Crystal; Symmetry; Functional; Result
Ba2IrGa2; #166; r²SCAN+rVV10; "shortest Ir–Ga bond length 2.55 Å; shortest Ba–Ga bond length 3.33 Å"
Sr2Ag3Au; #69; r2SCAN meta-GGA; "first-neighbor distance r(Ag–Ag) 2.73 Å; shortest Ag–Au bond length 2.76 Å; shortest Sr–Au bond length 3.39 Å"